Simulation summary

[r2SCAN] MgH4C4O6 [I222, orthorhombic]: mean Bader effective charge Q_B of Mg = 1.78 e, mean Bader effective charge Q_B of H = 0.38 e, mean Bader effective charge Q_B of C = 1.12 e, mean Bader effective charge Q_B of O = -1.29 e
[r²SCAN+U] Co3OF5 [Pm, monoclinic]: mean Bader effective charge Q_B of Co = 1.63 e, mean Bader effective charge Q_B of O = -1.03 e, mean Bader effective charge Q_B of F = -0.77 e
[r2SCAN] HfMn2 [P63/mmc, hexagonal]: mean Bader effective charge Q_B of Hf = 1.15 e, mean Bader effective charge Q_B of Mn = -0.58 e
[r2SCAN] Na4CrTi3S8 [R3m]: mean Bader effective charge Q_B of Na = 0.86 e, mean Bader effective charge Q_B of Cr = 1.43 e, mean Bader effective charge Q_B of Ti = 1.73 e, mean Bader effective charge Q_B of S = -1.26 e
[r2SCAN] CoGe4 [P3121, trigonal]: mean Bader effective charge Q_B of Co = -0.26 e, mean Bader effective charge Q_B of Ge = 0.06 e
[r²SCAN+rVV10] Fr2Mg3S4 [Ibam, orthorhombic]: mean Bader effective charge Q_B of Fr = 0.82 e, mean Bader effective charge Q_B of Mg = 1.66 e, mean Bader effective charge Q_B of S = -1.66 e
[r2SCAN] CrNi2Rh3 [Cmmm]: mean Bader effective charge Q_B of Cr = 0.95 e, mean Bader effective charge Q_B of Ni = 0.14 e, mean Bader effective charge Q_B of Rh = -0.41 e
[r2SCAN] barium platinate (BaPtO3) [C2/m, monoclinic]: mean Bader effective charge Q_B of Ba = 1.63 e, mean Bader effective charge Q_B of Pt = 1.48 e, mean Bader effective charge Q_B of O = -1.04 e
[r2SCAN] YMg2Pd4Sn [R-3m, rhombohedral]: mean Bader effective charge Q_B of Y = 1.70 e, mean Bader effective charge Q_B of Mg = 1.57 e, mean Bader effective charge Q_B of Pd = -1.29 e, mean Bader effective charge Q_B of Sn = 0.31 e
[r2SCAN] Y8ZnAl2 [C2/m]: mean Bader effective charge Q_B of Y = 0.97 e, mean Bader effective charge Q_B of Zn = -2.62 e, mean Bader effective charge Q_B of Al = -2.57 e
[r²SCAN+rVV10] C13H13ClN4O7 [P-1, triclinic]: mean Bader effective charge Q_B of C = 0.33 e, mean Bader effective charge Q_B of H = 0.20 e, mean Bader effective charge Q_B of O = -0.93 e, mean Bader effective charge Q_B of N = -0.91 e, mean Bader effective charge Q_B of Cl = 3.29 e
[r2SCAN] Y6Ni2N [P21/c]: mean Bader effective charge Q_B of Y = 1.29 e, mean Bader effective charge Q_B of Ni = -2.65 e, mean Bader effective charge Q_B of N = -2.04 e